Calculated properties

Within r2SCAN+rVV10, Y2Te3 (space group C2/m, #12) is found to have a one-dimensional rms displacement of Y atoms at 298 K of 0.103 Å and a one-dimensional rms displacement of Te atoms at 298 K of 0.104 Å.
BaMg3TiN4 (space group Cm, #8) was studied in r2SCAN meta-GGA, where its one-dimensional rms displacement of Ba atoms at 298 K equals 0.082 Å, its one-dimensional rms displacement of Mg atoms at 298 K equals 0.074 Å, its one-dimensional rms displacement of Ti atoms at 298 K equals 0.060 Å and its one-dimensional rms displacement of N atoms at 298 K equals 0.076 Å.
Within r2SCAN+U, MnTiGeO6 (space group P4_2nm, #102) is found to have a one-dimensional rms displacement of Mn atoms at 298 K of 0.050 Å, a one-dimensional rms displacement of Ti atoms at 298 K of 0.060 Å, a one-dimensional rms displacement of Ge atoms at 298 K of 0.054 Å and a one-dimensional rms displacement of O atoms at 298 K of 0.066 Å.
Within r2SCAN meta-GGA, orthorhombic NaClO4 (space group Cmcm) is found to have a one-dimensional rms displacement of Na atoms at 298 K of 0.152 Å, a one-dimensional rms displacement of Cl atoms at 298 K of 0.122 Å and a one-dimensional rms displacement of O atoms at 298 K of 0.168 Å.